First-principles data

| crystal | symmetry | functional | result |
|---|---|---|---|
| FI3Pu2 | C2/m | r2SCAN+rVV10 | energy above the hull (EAH) 68 meV per atom; cohesive energy 4.03 eV/atom; D_calc 7.00 g/cm^3; SOC-corrected formation energy -1.829 eV/atom |
| ordered Ba1.5Ca0.5Sn | Ibam | DFT-HSE06 | calculated bandgap energy 0.45 eV |